Compound, Space group, Functional, Remark, Result
Y5BiSb4, I4/m, r²SCAN, -, cell volume V 605.4 Å³; number of formula units Z 2
CoNiCu5, Cm, r²SCAN, -, conventional cell volume 157.5 Å³; number of formula units Z 2
Zn2GeO4, R-3, optB86b-vdW, -, "unit cell volume (hexagonal axes, 126 atoms) 1701 Å³"
IrO2, P4_2/mnm, GGA-PBEsol, -, unit cell volume (6 atoms) 63.65 Å³; volume per atom 10.61 Å³
Ca2CO4, Pnma, GGA-PBEsol, -, unit cell volume 338.5 Å³; number of formula units Z 4
Zn2TeS, P4/mmm, PET-OMAD-S (machine-learned potential), -, cell volume 78.11 Å³; number of formula units Z 1; volume per atom 19.53 Å³
rhombohedral Ba2BiSbO6, -, vdW-DF2, -, "unit cell volume (hexagonal axes, 30 atoms) 510.1 Å³"
NaBaSrO6I, F-43m, MACE-MPA-0 (machine-learned potential), -, volume of the unit cell 581.9 Å³; number of atoms in the cell 40
Cd4Se3S, P-43m, r²SCAN, -, unit cell volume (8 atoms) 224.6 Å³
NaBC, P6_3/mmc, AM05, -, volume of the conventional unit cell 57.45 Å³; number of formula units Z 2; volume per atom 9.575 Å³
Cr3Au5, Cmmm, PET-OMat-S (machine-learned potential), not the ground state, unit cell volume 274.6 Å³; number of formula units Z 2
GeSnO4, Pmn2_1, GGA-PBEsol, -, conventional cell volume 129.5 Å³; number of formula units Z 2